Calculated properties

When Pb1 Pd1 (Pnma) is calculated with DFT (PBEsol), the volume of the conventional unit cell is 164.6 Å³ and the number of formula units Z is 4.

We ran r2SCAN+D3(BJ) on Ag1 K3 O2 (Ibam) and found that its volume of the unit cell (Z = 4) is 475.9 Å³ and its volume per atom is 19.83 Å³.

We ran DFT (PBEsol) on As2 Si2 Zn1 Zr2 (P-4m2) and found that its cell volume V is 125.1 Å³ and its number of formula units Z is 1.

We ran r2SCAN+U on Mn1 O6 Ta1 Zr1 (P42nm) and found that its conventional cell volume is 211.9 Å³ and its number of atoms in the cell is 18.

When cubic perovskite cesium trifluorostannate is calculated with DFT (PBEsol), the cell volume V (5 atoms) is 104.2 Å³ and the volume per atom is 20.84 Å³.

We ran r2SCAN+rVV10 on Ce3 Na1 Rb4 Se8 (R-3m) and found that its unit cell volume (hexagonal axes) is 1520 Å³ and its number of formula units Z is 3.

We ran rVV10 on SnBr2 (C2/m) and found that its unit cell volume is 577.1 Å³, its number of formula units Z is 6 and its volume per atom is 32.06 Å³.

We ran PET-OMAD-S (machine-learned potential) on Ba2 Hf1 O4 (I4/mmm) and found that its conventional cell volume is 229.6 Å³ and its number of formula units Z is 2.

When As1 Ga2 Sb5 Sn2 Zn2 (C2) is calculated with DFT (PBEsol), the unit-cell volume (24 atoms) is 702.1 Å³.

We ran r2SCAN meta-GGA on orthorhombic lanthanum disulphide and found that its unit cell volume is 559.7 Å³ and its number of atoms in the cell is 24.

When CaSi6N8 (Imm2) is calculated with r2SCAN meta-GGA, the unit cell volume is 351.0 Å³ and the number of atoms in the cell is 30.

We ran r2SCAN+rVV10 on K1 Mo1 O6 V1 (P-1) and found that its volume of the conventional unit cell (Z = 2) is 257.0 Å³.